| Compound | Symmetry | Case | Method | Remark | Result |
|---|---|---|---|---|---|
| orthorhombic CuBiS₂(100) | Fdd2 | 3.8-Å-thick slab | HSE06 | - | surface ionization energy 4.9 eV |
| trigonal Cd₃PCl₃ | P3̄m1 | - | r2SCAN+rVV10 | - | electron density of states mass 0.28 m_e; effective density of conduction states at 300 K 3.7e+18 per cm³; distance to the next conduction band 1.34 eV; hole mass 22 m_e; hole density of states mass 21 m_e; effective density of valence states at 300 K 2.5e+21 per cm³ |
| orthorhombic SrY₂GeN₄ | Cmcm | - | r2SCAN with spin–orbit coupling | - | undoped conductivity over relaxation time (900 K) 0.0013 ×10¹⁸ per Ω m s |
| orthorhombic KHg₂F₇ | Cmmm | - | r2SCAN | - | states at Fermi level with spin-orbit coupling 0.28 per eV per atom |
| cubic Pr₂₁Fe₈C₁₂Bi₇ | Fm3̄m | - | r2SCAN | - | reflectance (450 nm) 44 %; reflectance (550 nm) 39 %; reflectance (633 nm) 40 %; reflectance (650 nm) 40 % |
| monoclinic LaIn₂PuTe₄ | P2/m | - | r2SCAN+rVV10 | - | nearest neighbours (Pu–Te) 3.16 Å; nearest neighbours (La–Te) 3.21 Å; nearest neighbours (In–Te) 3.37 Å |
| MgTa4O11 | C2 | (010) surface | r2SCAN | - | surface energy 1.3 J/m² |
| FeNi | C2/m | - | r2SCAN | - | permittivity at 633 nm (ε1) -4.9; permittivity at 633 nm (ε2) 25 |
| rhombohedral MnNiF₆ | R3̄ | Mg_Mn, 1 out of 4 | HSE06 | doubtful: the run may have ended in a false, metastable or unconverged electronic or spin state | calculated widest gap near the Fermi level 1.860 eV; calculated gap between filled and empty levels 0.000 eV; net spin moment of the cell 15 μB; largest spin moment on one atom 2.974 μB |
| monoclinic NaInAs | C2/m | - | r2SCAN+rVV10 | - | energy of formation -0.5 eV per atom |
| orthorhombic Mg₂Cu₂Al | Immm | - | r2SCAN | - | plasma frequency 6.53 eV; rms Fermi velocity 9.48 ×10⁵ m/s; resistivity times mean free path 11.7 ×10⁻¹⁶ Ω m²; lowest plasma frequency 4.99 eV; highest plasma frequency 7.79 eV; resistivity times mean free path along best axis 8.71 ×10⁻¹⁶ Ω m² |
| hexagonal Hf₃GeN₂ | P6₃/mmc | - | r2SCAN | - | resistivity times mean free path along worst axis 16.4 ×10⁻¹⁶ Ω m² |